{"formula": "MnTa2NbS6", "sg": "P-1", "xc": "r2SCAN", "volume of the unit cell [Å³]": 376.6, "number of formula units Z": 2, "volume per atom [Å³]": 18.83}
{"formula": "HfTi3Ge2Si6", "sg": "P2", "xc": "MACE-MPA-0 (machine-learned potential)", "volume of the unit cell (12 atoms) [Å³]": 181.3}
{"formula": "Al2ZrTi", "sg": "P4mm", "xc": "r2SCAN+rVV10", "conventional cell volume (4 atoms) [Å³]": 71.00}
{"formula": "BaPbTa2S6", "sg": "P4/mmm", "xc": "MACE-MPA-0 (machine-learned potential)", "volume of the conventional unit cell [Å³]": 229.9, "number of atoms in the cell": 10}
{"formula": "Zn3HfO5", "sg": "Pc", "xc": "r2SCAN", "unit cell volume [Å³]": 832.3, "number of atoms in the cell": 72, "volume per atom [Å³]": 11.56}
{"formula": "ZnCu3O4", "sg": "P4mm", "xc": "PBE+D3(BJ)", "cell volume (Z = 1) [Å³]": 94.01, "volume per atom [Å³]": 11.75}
{"formula": "Sc3PdS", "sg": "Cmcm", "xc": "r2SCAN", "cell volume V [Å³]": 399.0, "number of formula units Z": 4, "volume per atom [Å³]": 19.95}
{"formula": "LaIr", "sg": "P63/mmc", "xc": "r2SCAN", "unit cell volume (Z = 2) [Å³]": 100.3, "volume per atom [Å³]": 25.08}
{"formula": "FrAgSnCl2F4", "sg": "C2", "xc": "r2SCAN+SOC", "unit cell volume [Å³]": 462.1, "number of atoms in the cell": 18}
{"formula": "Ca3YSc8O16", "sg": "Pm", "xc": "r2SCAN", "volume of the conventional unit cell [Å³]": 327.9, "number of atoms in the cell": 28}
{"formula": "PtC10N2H8Br2Cl2", "sg": "P-1", "xc": "r2SCAN+rVV10", "unit-cell volume [Å³]": 316.5, "number of atoms in the cell": 25}
{"formula": "H3OBr", "sg": "R3m", "xc": "SCAN+rVV10", "remark": "doubtful: it relaxed to a cell whose proportions differ from the given one's by over 8%", "volume of the conventional unit cell (hexagonal axes) [Å³]": 185.1, "number of atoms in the cell": 15, "volume per atom [Å³]": 12.34}
{"formula": "AgCuNiSn", "sg": "F-43m", "xc": "PET-MAD-S 1.6 (machine-learned potential)", "cell volume V (16 atoms) [Å³]": 239.2, "volume per atom [Å³]": 14.95}
{"formula": "KCo2Se3", "sg": "P21/m", "xc": "r2SCAN", "unit cell volume [Å³]": 264.2, "number of formula units Z": 2}
{"formula": "K2ReCl4F2", "sg": "I4/mmm", "xc": "r2SCAN+rVV10", "unit cell volume [Å³]": 408.2, "number of atoms in the cell": 18}
{"formula": "KNaThCl6", "sg": "Cm", "xc": "PBEsol", "volume of the unit cell [Å³]": 582.4, "number of formula units Z": 2}
{"formula": "NbW6", "sg": "C2/m", "xc": "PBE", "volume of the unit cell [Å³]": 229.2, "number of atoms in the cell": 14}
{"formula": "Tl3PaV2Te6", "sg": "C2/m", "xc": "r2SCAN+rVV10", "unit cell volume (24 atoms) [Å³]": 734.9}
{"formula": "Rb2KScBr6", "sg": "P21/c", "xc": "r2SCAN+rVV10", "volume of the conventional unit cell (20 atoms) [Å³]": 695.6}
{"formula": "Nb2SSe2Te", "sg": "P3m1", "xc": "PBE+D3(BJ)", "unit-cell volume [Å³]": 129.9, "number of formula units Z": 1, "volume per atom [Å³]": 21.65}
{"formula": "Nb2Co5NiAl4", "sg": "I4/mmm", "xc": "r2SCAN+rVV10", "volume of the conventional unit cell [Å³]": 290.4, "number of atoms in the cell": 24, "volume per atom [Å³]": 12.10}
{"formula": "BaMo2O4", "sg": "Imma", "xc": "r2SCAN", "unit cell volume (Z = 4) [Å³]": 404.2}
{"formula": "BaNi2S3", "sg": "P41212", "xc": "r2SCAN", "cell volume V [Å³]": 504.2, "number of formula units Z": 4}
{"formula": "Zr2PtRu3Si4", "sg": "P-4m2", "xc": "r2SCAN", "volume of the unit cell [Å³]": 156.7, "number of formula units Z": 1}